r2SCAN+rVV10 run on tetragonal Cs₁₀Te₄Se (space group I4/m) finished: nearest neighbours (Cs–Se) = 3.67 Å, nearest neighbours (Cs–Te) = 3.81 Å
r2SCAN+rVV10 run on triclinic C₂₄H₂₂K₂O₁₂P₄ (space group P1̄) finished: nearest neighbours (H–O) = 1.02 Å, nearest neighbours (H–C) = 1.08 Å, nearest neighbours (C–C) = 1.38 Å, nearest neighbours (P–O) = 1.50 Å, nearest neighbours (K–O) = 2.66 Å
DFT-r2SCAN run on monoclinic indium gallium tin oxide (InGaSnO₅) (space group P2/m) finished: nearest neighbours (Ga–O) = 1.84 Å, nearest neighbours (Sn–O) = 1.99 Å, nearest neighbours (In–O) = 2.08 Å
r2SCAN+rVV10 run on monoclinic thallium magnesium manganese telluride (TlMgMnTe₃) (space group P2₁/m) finished: nearest neighbours (Mn–Te) = 2.75 Å, nearest neighbours (Mg–Te) = 2.77 Å, nearest neighbours (Tl–Te) = 3.36 Å